According to r2SCAN+D3, amorphous Si₀.₁As₀.₁₄Te₀.₇₆ (remark: a learned potential made the glass) has an energy of formation (E_form) of 0.0802 eV per atom.